1. In3GaP4 [P-43m], Ga vacancy, in the growth that favours it most: r²SCAN with HSE06 band edges formation energy with Fermi level at valence band top (charge -3) 5.98 eV
2. Ga$_7$BN$_8$ [Cm, monoclinic], C atom occupying a N lattice site, Wyckoff position 4b at (0.08, 0.28, 0.53), most favourable chemical potential limit for the defect: r²SCAN with HSE06 band edges formation energy with Fermi level at valence band top (charge +3) 0.62 eV, formation energy with Fermi level at valence band top (charge +2) 1.92 eV, formation energy with Fermi level at valence band top (charge 0) 2.04 eV, formation energy with Fermi level at valence band top (charge -1) 3.24 eV
3. HgCd$_2$Te$_2$Se [Cmc2$_1$, orthorhombic], vacant Hg site, in the growth environment that most promotes this defect: r²SCAN+rVV10 with HSE06 band edges formation energy with Fermi level at valence band top (charge +4) 2.38 eV, formation energy with Fermi level at valence band top (charge +3) 1.86 eV, formation energy with Fermi level at valence band top (charge +2) 1.54 eV, formation energy with Fermi level at valence band top (charge +1) 1.75 eV, formation energy with Fermi level at valence band top (charge 0) 1.59 eV, formation energy with Fermi level at valence band top (charge -1) 2.17 eV
4. WZ InP, Si atom occupying a P lattice site, in the growth environment that most promotes this defect: r²SCAN+rVV10 with HSE06 band edges formation energy with Fermi level at valence band top (charge 0) 1.62 eV, formation energy with Fermi level at valence band top (charge -1) 1.71 eV
5. CdS [P6$_3$mc, hexagonal], F atom occupying a S lattice site, 2a site (0, 0, 0.13), most favorable growth conditions for the defect: r²SCAN+rVV10 with HSE06 band edges (remark: further charges may be stable) formation energy with Fermi level at valence band top (charge +1) -0.59 eV, formation energy with Fermi level at valence band top (charge -1) 3.43 eV
6. Mg$_3$TeSe$_2$ [Cc, monoclinic], vacant Te site, in the growth environment that most promotes this defect: r²SCAN+rVV10 with HSE06 band edges (remark: further charges may be stable) formation energy with Fermi level at valence band top (charge +2) -1.54 eV, formation energy with Fermi level at valence band top (charge +1) 0.24 eV, formation energy with Fermi level at valence band top (charge 0) 1.91 eV, formation energy with Fermi level at valence band top (charge -1) 5.01 eV, formation energy with Fermi level at valence band top (charge -2) 8.75 eV
7. stannite-type CuZn$_2$GaSe$_4$, vacant Se site, in the growth environment that most promotes this defect: r²SCAN with HSE06 band edges formation energy with Fermi level at valence band top (charge +2) 1.20 eV, formation energy with Fermi level at valence band top (charge +1) 1.91 eV, formation energy with Fermi level at valence band top (charge 0) 2.32 eV, formation energy with Fermi level at valence band top (charge -1) 3.96 eV, formation energy with Fermi level at valence band top (charge -2) 5.74 eV
8. KSi$_2$P$_3$ [C2/c, monoclinic], As atom occupying a Si lattice site, 8f site at (0.22, 0.44, 0.63), most favorable growth conditions for the defect: r²SCAN with HSE06 band edges formation energy with Fermi level at valence band top (charge +1) 0.02 eV, formation energy with Fermi level at valence band top (charge 0) 1.41 eV, formation energy with Fermi level at valence band top (charge -1) 3.22 eV
9. 3R-AgAlO$_2$, N atom occupying an O lattice site, in equilibrium with the host's decomposition products: r²SCAN with HSE06 band edges formation energy with Fermi level at valence band top (charge +1) 6.11 eV, formation energy with Fermi level at valence band top (charge 0) 5.23 eV, formation energy with Fermi level at valence band top (charge -1) 6.41 eV
10. Ba$_2$NdSbO$_6$ [R$\bar{3}$, rhombohedral], antisite Sb on the Nd sublattice, in the growth environment that most promotes this defect: r²SCAN with HSE06 band edges formation energy with Fermi level at valence band top (charge +2) -5.27 eV, formation energy with Fermi level at valence band top (charge +1) -1.89 eV, formation energy with Fermi level at valence band top (charge 0) 0.64 eV, formation energy with Fermi level at valence band top (charge -1) 5.63 eV, formation energy with Fermi level at valence band top (charge -2) 9.68 eV, formation energy with Fermi level at valence band top (charge -3) 14.78 eV
11. MgZn7O8 [P3m1], Al on Mg's site, in the growth that favours it most: r²SCAN with HSE06 band edges formation energy with Fermi level at valence band top (charge +1) -2.51 eV, formation energy with Fermi level at valence band top (charge 0) 0.26 eV
12. SrB$_2$O$_4$ [Pbcn, orthorhombic], F atom occupying an O lattice site, 8d (0.09, 0.24, 0.59), at the defect's most favourable chemical potentials: r²SCAN with HSE06 band edges formation energy with Fermi level at valence band top (charge +1) -2.51 eV, formation energy with Fermi level at valence band top (charge 0) 2.63 eV, formation energy with Fermi level at valence band top (charge -1) 7.15 eV